Simulation summary

compound; symmetry; functional; mean atomic volume [Å³/atom]
Ga2Ge2O7; C2/m, No. 12; r2SCANh; 11
AsBFeNa3O7; P2_1/m, No. 11; r2SCAN+U; 12